Calculated properties

| Crystal | Symmetry | Case | Method | Remark | Result | expt. |
|---|---|---|---|---|---|---|
| V2Sn | I4/mmm | at 6 GPa | DFT (r2SCAN) | - | softest optical mode frequency at q = 0 (negative if unstable) 195.4 cm^-1 | - |
| 10H-SiC | P3m1, #156 | arsenic dopant on a silicon site, Wyckoff 1c, x = 2/3, y = 1/3, z = 0.7, under growth conditions that most favour this defect | r2SCAN with HSE06 band edges | - | formation energy with the Fermi level at midgap 1.57 eV | - |
| AlAs0.0625P0.9375/Zn0.4375Mg0.5625S on AlAs0.0625P0.9375(110) | - | - | HSE06 with spin–orbit coupling | this method failed a lab check: barrier for electrons | conduction band offset ΔE_c (positive if lower in AlAs0.0625P0.9375) 0.453 eV | - |
| Er(SeO3)F | P21/c | - | DFT (r2SCAN) | 4f levels left out | formation energy relative to the convex hull 0.0 meV atom⁻¹; crystal density 6.62 g/cm³ | - |
| CaLu3CO3 | R3m | - | DFT (r2SCAN) | - | net spin moment 0.00 Bohr magnetons per atom | - |
| Sc3AuSi3 | C2/m, #12 | - | DFT (r2SCAN) | - | N(E_F) with SOC 0.44 per eV per atom | - |
| RbIn4I5 | I4/m, #87 | biaxially strained by +0.75% in the (001) plane | DFT (PBEsol) | - | softest optical mode frequency at q = 0 (negative if unstable) 20.63 cm^-1 | - |
| sanbornite (BaSi2O5) | - | - | DFT (r2SCAN) | - | specific heat capacity at 300 K 0.491 J g⁻¹ K⁻¹ | - |
| Mn2Ni3Si | P63/mmc | - | DFT (r2SCAN) | - | shear modulus G 104 GPa; modulus of elasticity 258 GPa; lateral contraction ratio ν 0.24; crystal density 7.29 g/cm³; inverse volume compressibility 167 GPa; A^U 0.10 | - |
| cubic Laves phase YbFe2 | Fd-3m | - | DFT (r2SCAN) | - | abs(m_spin) on Fe (SOC) 2.69 μB | - |
| Cs3Hg2Br5Cl2 | I4/mmm | - | r2SCAN+rVV10 | - | volume per atom 35.7 Å3/atom | - |
| Al2SiO5 | Pnnm, #58 | - | HISS | - | calculated band-gap energy 7.92 eV | band gap = 9.2 eV (andalusite, 300 K, normal-incidence specular reflectance) |
| Sc3BSn | R-3m, #166 | - | r2SCAN+rVV10 | - | calculated energy separation between the highest filled and lowest empty states 0.000 eV | - |
| Na3LiZnRuO6 | C2, #5 | - | DFT (r2SCAN) | - | formation energy relative to the convex hull 21 meV atom⁻¹; cohesive energy per atom 4.04 eV atom⁻¹; crystal density 4.46 g/cm³ | - |
| Y2MgGeO6 | R-3 | - | DFT (r2SCAN) | - | mean Y on-site force constant 207 N/m; mean Mg on-site force constant 214 N/m; mean Ge on-site force constant 469 N/m; mean O on-site force constant 217 N/m | - |
| Na5Y4Si4O16F | I-4, #82 | - | DFT (r2SCAN) | - | d_NN(Si–O) 1.62 Å; d_NN(Y–O) 2.26 Å; d_NN(Na–O) 2.33 Å; d_NN(Y–F) 2.50 Å | - |
| SnVO4 | Cmmm, #65 | absolute temperature 600 K | r2SCAN+U | - | lattice thermal conductivity along the a axis 10 W/m·K; lattice contribution to the b-axis thermal conductivity 7.3 W/m·K; lattice thermal conductivity along [001] 13 W/m·K | - |
| CaHf2O5 | P21/c, #14 | - | DFT (r2SCAN) | - | net spin moment 0.00 Bohr magnetons per atom | - |
| Na2Sr2US6 | C2/m, #12 | - | r2SCAN+rVV10 | - | m*_h (6° off [101]) 1.5 m₀; effective mass of holes in the b direction 1.6 m₀; m*_h (10° off [10−1]) 4.5 m₀ | - |
| ThOSe | P4/nmm | self-trapped hole | DFT (r2SCAN) | no self-trapped carrier was found | polaron self-trapping energy 0.00 eV | - |
| ZrTe | P4/nmm | - | r2SCAN+D3(BJ) | - | softest optical mode frequency at q = 0 (negative if unstable) 61.29 cm^-1 | - |
| IrPt2Sn | P4/mmm, #123 | - | PET-OMat-S (machine-learned potential) | - | softest optical mode frequency at q = 0 (negative if unstable) 87.22 cm^-1 | - |
| ZnGa2SiAs4 | I-42m | at 600 K | DFT (r2SCAN) | - | median free path ℓ of the phonons that carry heat 120 nm; median group velocity v_g of the heat carriers 2.7 km s⁻¹; median relaxation time of heat-carrying phonons 38 ps | - |
| PbYCuSe2S | Cmcm, #63 | - | hybrid DFT (HSE06) | - | calculated band-gap energy 2.35 eV | - |
| scheelite-type RbIO4 | - | chlorine dopant on an oxygen site, Δμ from equilibrium with the host's decomposition products | r2SCAN with HSE06 band edges | - | formation energy with the Fermi level at midgap 2.01 eV | - |
| CoFeBr6 | C2/m | - | r2SCAN+U+rVV10 | - | Co 3d PDOS per atom integrated over occupied states 7.1; occupied Co 3d band centre relative to the VBM -4.75 eV; Fe 3d PDOS per atom integrated over occupied states 5.9; occupied Fe 3d band centre relative to the VBM -6.04 eV; Br 4p PDOS per atom integrated over occupied states 5.4; occupied Br 4p band centre relative to the VBM -1.92 eV | - |
| CdSnF6 | R-3, #148 | aluminum dopant on a tin site, growth conditions most conducive to defect formation | r2SCAN with HSE06 band edges | further charges may be stable | formation energy E_f of the defect with charge +1 for a Fermi level at the top of the valence band 1.61 eV; formation energy E_f of the defect with charge -1 for a Fermi level at the top of the valence band 3.94 eV | - |
| BaCa3F8 | Pm-3m, #221 | - | DFT (r2SCAN) | - | B_0 80 GPa | - |
| Ho2Se3 | Fddd | at 300 K | r2SCAN+rVV10 | - | median free path ℓ of the phonons that carry heat 60 nm; median group velocity v_g of the heat carriers 1.8 km s⁻¹; median relaxation time of heat-carrying phonons 28 ps | - |
| melt-quenched amorphous SiO2–Y2O3–B2O3 (76.5 mol% SiO2, 16 mol% Y2O3, 7.4 mol% B2O3) | - | - | r2SCAN+rVV10 | a learned potential made the glass | mass per unit volume 3.046 g/cm³; modulus of elasticity 60.790 GPa; average coordination number of the cations 4.470; average bond length 1.856 Å; energy of formation from the elements -3.129 eV atom⁻¹ | - |
| K5NCl2 | R-3m | - | DFT (r2SCAN) | - | volume per atom 30.5 Å3/atom | - |
| Mg2FeNbO6 | R3, #146 | - | r2SCAN+U | - | band gap pressure coefficient 4.6 meV/GPa; calculated change in band gap per unit volumetric strain -0.79 eV; logarithmic volume derivative of the magnetic moment 0.06; inverse volume compressibility 171 GPa | - |